When the (11-20) surface of TlErZnS3 (R3m) is calculated with HSE06, with the vacuum from r²SCAN+rVV10 (remark: 4f levels left out), the surface ionisation energy by HSE06 at the most stable face is 5.12 eV.